Simulation summary

At the r2SCAN+U level, NaTl2CrF6 (Fm-3m) shows a mean on-site force constant Φ_ii of Na of 59 N/m, a mean on-site force constant Φ_ii of Tl of 35 N/m, a mean on-site force constant Φ_ii of Cr of 441 N/m and a mean on-site force constant Φ_ii of F of 100 N/m.

At the r²SCAN level, cubic Ba4Bi3O12Zn (No. 229) shows an EFG V_zz (Ba) of -4.75 ×10²¹ V/m², an electric field gradient asymmetry η at the barium nucleus of 0.00, a magnitude of C_Q(Ba) of 27.1 MHz, a highest nuclear quadrupole resonance frequency of barium of 13.6 MHz, an EFG V_zz (Bi) of -24.4 ×10²¹ V/m² and an electric field gradient asymmetry η at the bismuth nucleus of 0.00.

According to r2SCAN+rVV10, rhombohedral Ca2GaPt (No. 160) has a bulk modulus of 32 GPa.

At the r²SCAN level, tetragonal La2Pd4SnZn3 (No. 115) shows an electronic density of states N(E_F) with SO coupling of 0.57 per eV per atom.

According to r²SCAN, tetragonal GaMn2Ni9 (No. 123) has a shortest Ni–Ga bond length of 2.49 Å, a Ni–Ni nearest-neighbor distance of 2.49 Å and a shortest Mn–Ni bond length of 2.51 Å.

At the r2SCAN+rVV10 level, triclinic C14H16Cl2N2O6 (No. 2) shows a hole effective mass at 9 degrees from the direction perpendicular to the bc plane of 3.0 m_e and an effective mass of holes at 8° to the b-axis of 14 m_e.

According to r2SCAN, of the electrons alone, at long wavelengths, triclinic KAsO3 (potassium metaarsenate) (No. 2) has a linear birefringence of 0.046 and a refr. index of 1.553.

At the r2SCAN+rVV10 level, Cs2RbGaSb2 (Ibam) shows an EFG V_zz (Sb) of -26.5 ×10²¹ V/m², an electric field gradient asymmetry η at the antimony nucleus of 0.34, a magnitude of C_Q(Sb) of 348 MHz and a highest nuclear quadrupole resonance frequency of antimony of 102 MHz.